Simulation summary

Compound, Symmetry, Case, Method, Remark, Surface energy [J/m2]
zinc-blende HgSe, F-43m, "(110) surface, 4.4 Å film", RPBE, doubtful: it includes the strain energy of another functional's geometry, 0.1
LiLa2Ru(111) surface, "Fm-3m, cubic", -, r2SCAN+rVV10, -, 0.9
La2Ru2Al, Immm, (100) surface, r2SCAN, -, 0.8
Ca2Au2Pb(100) surface, "P4/mbm, tetragonal", 3.9 Å slab, PET-MAD-S 1.6 (machine-learned potential), -, 0.9
LuRh2Sb(110) surface, "Fm-3m, cubic", -, r2SCAN, -, 0.9
NaReN2(0001) surface, "P6_3/mmc, hexagonal", alt. termination, r2SCAN, may be polar, 2.5
InAl4P3As2, R3m, "(11-20) surface, 6.0 Å film", PET-OMat-S (machine-learned potential), -, 0.8
ordered PbS0.4Se0.6(110) surface, "C2/m, monoclinic", 12.3 Å slab, PBE, -, 0.3
FeB-type TiSi(010) surface, -, 5.5 Å slab, PBE, -, 1.9
ThRu2Si2(001) surface, "I4/mmm, tetragonal", alt. termination, r2SCAN+rVV10, -, 2.1
NaLiCl2, R-3m, "(11-20) surface, 7.5 Å film", r2SCAN, -, 0.3
Sc2Hf2HO(103) surface, "P-4m2, tetragonal", -, PBE, -, 1.3